NbI3 (C2/m) | r2SCAN+rVV10 shifted to the HSE06 gap | calculated excess of the optical onset over the energy gap: 0.01 eV | absorption threshold for vertical transitions at α = 10 μm⁻¹: 1.35 eV | theoretical maximum power conversion efficiency of a 0.5 μm thick solar cell from direct absorption: 30.9 %